First-principles data

At the DFT-PBEsol level, VNb2CN2 [I4/mmm] shows a bulk modulus of 259 GPa. At the DFT (r2SCAN) level, mackinawite (FeS) [P4/nmm] shows a bulk modulus of 23 GPa. Measurements on FeS (troilite, P-62c) find a bulk modulus of 82 GPa (single crystal, diamond-anvil XRD). At the DFT (r2SCAN) level, YRh3Al2 [P6/mmm] shows a bulk modulus of 157 GPa. According to DFT (r2SCAN), BeGeAs2 [I-42d] has a bulk modulus of 77 GPa. At the DFT (r2SCAN) level, GeSi7C8 [P3m1] shows a bulk modulus of 223 GPa. According to DFT (r2SCAN), TiNbZnIn [Pmmm] has a bulk modulus of 129 GPa. At the DFT (r2SCAN) level, Mn6CoRu [C2/m] shows a bulk modulus of 120 GPa. According to DFT (r2SCAN), Ti3WC [Pm-3m] has a bulk modulus of 194 GPa. According to r²SCAN+rVV10, ordered Y3GeTe1.5S0.5 [C2/m] has a bulk modulus of 72 GPa. According to r²SCAN+rVV10, wurtzite-derived Zn2PN3 has a bulk modulus of 200 GPa. At the DFT (r2SCAN) level, TaPt6Al [P4/mmm] shows a bulk modulus of 261 GPa. According to DFT (r2SCAN), Y4InSn3 [Pmm2] has a bulk modulus of 68 GPa.